Computed values

CdHg2ZnS4 [#42] | PBEsol | unit cell volume 754.8 Å³ | number of formula units Z 4 | volume per atom 23.59 Å³
BaAg4Te3 [R-3m] | r²SCAN+rVV10 | unit cell volume (hexagonal axes) 681.1 Å³ | number of atoms in the cell 24
MnHgI2 [#12] | PBEsol | cell volume 264.8 Å³ | number of formula units Z 2
LiPt2H6 [#225] | r2SCAN | cell volume V 327.6 Å³ | number of atoms in the cell 36 | volume per atom 9.100 Å³
Ca4Sn4Te7Se [#107] | r²SCAN+rVV10 | unit cell volume (32 atoms) 1004 Å³ | volume per atom 31.38 Å³
NbVPd2 [P4/mmm] | r2SCAN | volume of the unit cell 61.12 Å³ | number of formula units Z 1
Lu2NiO4 [P-1] | r²SCAN+U | unit-cell volume 701.7 Å³ | number of atoms in the cell 56
YFe3 [#166] | rev-vdW-DF2 | unit-cell volume (hexagonal axes) 526.7 Å³ | number of formula units Z 9 | volume per atom 14.63 Å³
Al6P2As3Sb [#25] | GFN1-xTB (tight binding) | unit cell volume 263.8 Å³ | number of atoms in the cell 12
Fe2NiP6 [#58] | PBE | unit-cell volume 236.2 Å³ | number of formula units Z 2
K2VPbAs2 [#72] | PBE | volume of the conventional unit cell (24 atoms) 728.6 Å³
Nb4MoGe3 [#140] | r2SCAN | cell volume V (32 atoms) 521.6 Å³
CaAu2Al [Cmcm] | PBEsol | unit cell volume 322.3 Å³ | number of atoms in the cell 16 | volume per atom 20.14 Å³
C9H19AlN2 [#59] | r²SCAN+rVV10 | unit-cell volume (62 atoms) 518.9 Å³
HfZr3Ti4Mn4Ru4 [P-43m] | PBEsol | cell volume V 236.7 Å³ | number of formula units Z 1
SnMgSSe [#25] | PBE | unit cell volume (4 atoms) 97.44 Å³
Ge7Si2C [R3m] | GFN1-xTB (tight binding) | unit-cell volume (hexagonal axes, Z = 3) 635.1 Å³ | volume per atom 21.17 Å³
InAlP2 [#26] | PBEsol | unit cell volume 181.9 Å³ | number of formula units Z 2
Ge4BiSb3Te10 [#6] | PET-OMat-S (machine-learned potential) | unit-cell volume 590.6 Å³ | number of formula units Z 1
Cr2Hf2C3 [#12] | PBEsol | cell volume V 159.7 Å³ | number of formula units Z 2 | volume per atom 11.41 Å³
IrB [P-6m2] | r2SCAN | cell volume V (Z = 1) 21.52 Å³
SrCaZn [#129] | r²SCAN+D3(BJ) | volume of the unit cell 203.5 Å³ | number of atoms in the cell 6 | volume per atom 33.92 Å³
GeHfSn2O8 [#115] | PBEsol | conventional cell volume 322.8 Å³ | number of formula units Z 1
ZrTa2Ru4Ga [#12] | PET-MAD-S 1.6 (machine-learned potential) | conventional cell volume 252.0 Å³ | number of atoms in the cell 16